## FeCo2Rh9 (P4/mmm)
r2SCAN results
plasma frequency: 6.00 eV
rms Fermi velocity: 4.60 ×10⁵ m/s
resistivity times mean free path: 7.16 ×10⁻¹⁶ Ω m²
lowest plasma frequency: 5.74 eV
highest plasma frequency: 6.13 eV
resistivity times mean free path along best axis: 6.80 ×10⁻¹⁶ Ω m²

## Y3MgAg2 (No. 123)
r2SCAN results
absorption of a small sphere in water (400 to 700 nm): 28 μm²/μm³
absorption of a small sphere in water (700 to 1350 nm): 8.1 μm²/μm³

## Ga2GeS (R-3m), on the lattice of Sc2GeS
r2SCAN results
lowest optical phonon at the zone centre (negative if imaginary): -85.34 cm⁻¹

## NdIrSi3 (I4mm), holes
r²SCAN + spin-orbit coupling results
remark: The undoped crystal's own electrons and holes change the coefficient by 10 μV/K or more up to 10²¹ per cm³ at 300 K, up to 10²¹ at 600 K and up to 10²¹ at 900 K, and the second set's often at heavier doping and lower temperature too. Those values hang on the overlap, and on giving electrons and holes the same relaxation time. In the DFT code and without spin-orbit coupling, HSE06 gives these bands no gap
Seebeck coefficient at 900 K (doping 1e+18 per cm³): 5 μV/K
Seebeck coefficient at 900 K (doping 1e+19 per cm³): 5 μV/K
Seebeck coefficient at 900 K (doping 1e+20 per cm³): 6 μV/K
Seebeck coefficient at 900 K (doping 1e+21 per cm³): 7 μV/K

## C9H8N2 (Pc)
HSE06 results
calculated least direct gap: 4.04 eV
calculated band gap with spin-orbit coupling: 4.04 eV

## ThPd5Ag2 (No. 139)
r²SCAN, from the optical spectrum results
plasma energy of the free electrons: 2.97 eV

## LiS8 (No. 12)
rVV10 results
formation energy: -0.29 eV/atom

## La8Sn2Si (No. 12)
r2SCAN results
log moment slope with log volume: 20.6
hydrostatic bulk modulus: 34.3 GPa